Calculated properties

Task: estimate the r2SCAN+rVV10 result for PbBi6O4(PO4)4 (space group P-1).
Answer: volume of the unit cell 419.1 Å³, number of atoms in the cell 31 and volume per atom 13.52 Å³

Task: estimate the PBE result for CdZnSSe (space group P3m1, #156).
Answer: volume of the unit cell 99.35 Å³ and number of formula units Z 1

Task: estimate the r²SCAN result for CuTi₄Al₅ (space group P4/mmm, #123).
Answer: volume of the unit cell 154.3 Å³ and number of atoms in the cell 10

Task: estimate the PET-OMat-S (machine-learned potential) result for ZrTi₃Si₃Ge (space group Pm, #6).
Answer: volume of the unit cell 128.1 Å³ and number of formula units Z 1

Q: What does r2SCAN+rVV10 give for α-molybdic oxide (space group Pnma, #62)?
A: The volume of the unit cell is 196.9 Å³, the number of formula units Z is 4 and the volume per atom is 12.31 Å³.

Q: What does r2SCAN+rVV10 give for KCoTaCl₇ (space group P4₂/mmc, #131)?
A: The volume of the unit cell is 475.0 Å³ and the number of atoms in the cell is 20.

Task: estimate the r2SCAN+rVV10 result for LaNiPdCu (space group Pmma).
Answer: volume of the unit cell 137.5 Å³ and number of formula units Z 2

Q: What does PBEsol give for TiCo3Pt5 (space group Imm2)?
A: The volume of the unit cell is 243.3 Å³, the number of atoms in the cell is 18 and the volume per atom is 13.52 Å³.

Task: estimate the r2SCAN+rVV10 result for Bi2SnO4 (space group P42/mbc).
Answer: volume of the unit cell (28 atoms) 458.4 Å³

Task: estimate the PBE+U result for Eu₂Cu₉Co₃As₇ (space group P6̄, #174).
Answer: volume of the unit cell 322.3 Å³ and number of atoms in the cell 21

Task: estimate the MEAM (force field) result for Co3Fe2Ni (space group Pmm2).
Answer: volume of the unit cell (Z = 1) 68.04 Å³

Task: estimate the LDA result for gold(II) fluoride (space group Pbca, #61) (remark: doubtful).
Answer: volume of the unit cell 166.0 Å³ and number of formula units Z 4

Q: What does PET-OMAD-S (machine-learned potential) give for Cd₄PbSTe₄ (space group R3m, #160)?
A: The volume of the unit cell (hexagonal axes) is 1022 Å³, the number of atoms in the cell is 30 and the volume per atom is 34.07 Å³.

Q: What does r²SCAN give for Zn₁₁VO₁₂ (space group R3, #146)?
A: The volume of the unit cell (hexagonal axes) is 864.0 Å³, the number of atoms in the cell is 72 and the volume per atom is 12.00 Å³.

Q: What does MACE-MPA-0 (machine-learned potential) give for Ge₄Se₃S (space group Pm3̄m, #221)?
A: The volume of the unit cell is 177.2 Å³ and the number of formula units Z is 1.

Q: What does SevenNet-l3i5 (machine-learned potential) give for SnGeSe₂ (space group P4/mmm, #123)?
A: The volume of the unit cell is 102.0 Å³ and the number of formula units Z is 1.

Task: estimate the HSE06 result for Rb₃BAs₂ (space group C2/c, #15).
Answer: volume of the unit cell (24 atoms) 847.7 Å³

Task: estimate the PET-OMat-S+D3(BJ) (machine-learned potential) result for La₃NbO₇ (space group Cmcm, #63).
Answer: volume of the unit cell 656.7 Å³ and number of atoms in the cell 44

Task: estimate the r²SCAN result for HfO2 (space group Pca21).
Answer: volume of the unit cell 133.6 Å³ and number of atoms in the cell 12

Q: What does PET-OMAD-S (machine-learned potential) give for Cu₂SrSnSe₄ (space group I4̄2m, #121)?
A: The volume of the unit cell (Z = 2) is 386.6 Å³.

Task: estimate the PBEsol result for In₆P₂As₃Sb (space group P3m1, #156).
Answer: volume of the unit cell 271.9 Å³ and number of atoms in the cell 12

Q: What does r²SCAN give for Mg₆ZrTe₈ (space group Fm3̄m, #225)?
A: The volume of the unit cell (60 atoms) is 1675 Å³.

Task: estimate the MACE-MPA-0 (machine-learned potential) result for In2O (space group Pn-3m).
Answer: volume of the unit cell (6 atoms) 133.3 Å³ and volume per atom 22.22 Å³

Task: estimate the HSE06 result for Sr₃GeN₃ (space group R3̄, #148).
Answer: volume of the unit cell (hexagonal axes) 791.6 Å³, number of atoms in the cell 42 and volume per atom 18.85 Å³